First-principles data

Compound & Symmetry & Functional & Result \\
\hline
tetragonal CuInGe$_{2}$P$_{4}$ & I$\bar{4}$2m & DFT-r2SCAN & conventional cell volume 330.2 Å³; number of atoms in the cell 16 \\
monoclinic C$_{12}$H$_{15}$ClFN & P2$_{1}$ & r2SCAN+rVV10 & conventional cell volume 582.6 Å³; number of formula units Z 2; volume per atom 9.710 Å³ \\
MgZnO2 & P4/nmm & optB88-vdW & conventional cell volume (8 atoms) 79.04 Å³ \\
orthorhombic Mn$_{5}$Ge & Cmmm & revTPSS & conventional cell volume 139.2 Å³; number of atoms in the cell 12 \\
orthorhombic Sr$_{2}$Y$_{2}$AgAuSe$_{2}$Te$_{4}$ & Amm2 & SevenNet-0 (machine-learned potential) & conventional cell volume (Z = 2) 700.5 Å³ \\
tetragonal CuAu$_{6}$ & P4/mmm & DFT-r2SCAN & conventional cell volume 126.5 Å³; number of formula units Z 1 \\
Au2AgGa & I-4 & DFT-PBEsol & conventional cell volume (Z = 8) 545.3 Å³ \\
monoclinic ordered SiS$_{0.5}$Te$_{1.5}$ & Cm & r2SCAN+D3(BJ) & conventional cell volume 396.5 Å³; number of atoms in the cell 12 \\
orthorhombic perovskite cadmium metastannate & - & DFT-PBE & conventional cell volume 258.6 Å³; number of atoms in the cell 20 \\
tetragonal Pd$_{5}$AgS & P4/mmm & GAM & conventional cell volume (7 atoms) 115.9 Å³; volume per atom 16.56 Å³ \\
orthorhombic Ca$_{5}$MgGe$_{2}$O$_{2}$ & Imm2 & DFT-HSE06 & conventional cell volume (Z = 2) 399.5 Å³; volume per atom 19.98 Å³ \\
trigonal SnMg$_{5}$Se$_{4}$Te$_{2}$ & P3m1 & LC-ωPBE & conventional cell volume 354.9 Å³; number of formula units Z 1 \\